Computed values

compound & symmetry & case & functional & κ$_{L}$ along a in a single 100 nm grain [W/m·K] & lattice thermal conductivity along the b axis within a single 100 nm grain [W/m·K] & c-axis κ$_{ph}$ within one 100 nm crystallite [W/m·K] \\
\hline
A-type europium(III) oxide & - & T = 300 K & r²SCAN & 4.7 & 4.7 & 4.5 \\
β-YF3-type ytterbium fluoride & - & T = 600 K & r²SCAN & 2.4 & 2.3 & 1.6 \\
Y4C7 & P21/c & at 300 K & r²SCAN & 5.6 & 3.4 & 3.5 \\
HfTeSe & #12 & T = 600 K & r2SCAN+rVV10 & 0.77 & 3.0 & 2.4 \\
Sr$_{3}$N$_{2}$ (strontium nitride) & #148 & T = 300 K & r²SCAN & 2.7 & 2.7 & 1.5 \\
NiHfF6 & R-3 & at 300 K & r2SCAN+U & 3.4 & 3.4 & 4.4 \\
CaSn$_{2}$O$_{3}$ (calcium tin oxide) & #62 & T = 600 K & r2SCAN+rVV10 & 3.7 & 0.81 & 1.8 \\
Sr2Cu3O4Cl2 & I4/mmm & at 600 K & r²SCAN & 2.6 & 2.6 & 0.57 \\
BiCrSnO6 & P42nm & at 300 K & r2SCAN+U & 10 & 10 & 8.7 \\
Al2TeSe4 & I4/m & at 300 K & r2SCAN+rVV10 & 2.6 & 2.6 & 3.8 \\
Ta$_{2}$Pd$_{3}$S$_{8}$ (tantalum palladium sulfide) & #55 & T = 300 K & r²SCAN & 1.5 & 1.3 & 20 \\
Pt$_{2}$SeS & #115 & T = 300 K & r²SCAN & 17 & 17 & 15 \\